lithium tantalum sulfide (Li4Ta4S11) (space group C2/m) was studied in r2SCAN meta-GGA, where its magnetic moment equals 0.00 μB/formula unit.
Within r2SCAN meta-GGA, lithium tin telluride (Li3Sn7Te10) (space group P4/mmm) is found to have a magnetic moment of 0.00 μB/formula unit.
V3Mn2Fe (space group P4/mmm) was studied in GGA-PBEsol, where its magnetic moment equals 0.38 μB/formula unit.
magnesium titanium nitride (Mg3Ti4N4) (space group P-3m1) was studied in r2SCAN meta-GGA, where its magnetic moment equals 0.00 μB/formula unit.
Within r2SCAN meta-GGA, vanadium molybdenum fluoride (VMoF6) (space group Fm-3m) is found to have a magnetic moment of 0.00 μB/formula unit.
AgTaSb2Te6 (space group P3) was studied in r2SCAN+rVV10 (remark: the magnetic order is undecided), where its magnetic moment equals 0.05 μB/formula unit.
Within r2SCAN meta-GGA, BaLa2Hg6 intermetallic (space group P6/mmm) is found to have a magnetic moment of 0.4 μB/formula unit.
Cs2PoBr6 (space group P-3m1) was studied in r2SCAN+rVV10, where its magnetic moment equals 0.00 μB/formula unit.
europium iridium silicide (EuIr2Si2) (space group I4/mmm) was studied in HSE06 hybrid DFT, where its magnetic moment equals 7.01 μB/formula unit.
Within r2SCAN meta-GGA, Rh4Co5 intermetallic (space group I4/mmm) is found to have a magnetic moment of 13.36 μB/formula unit.
neodymium samarium manganese germanide (NdSmMn4Ge4) (space group P4/mmm) was studied in r2SCAN meta-GGA (remark: 4f moments left out), where its magnetic moment equals 0.00 μB/formula unit.
Within HSEsol, zinc gallium fluoride (ZnGaF5) (space group C2/c) is found to have a magnetic moment of 0.00 μB/formula unit.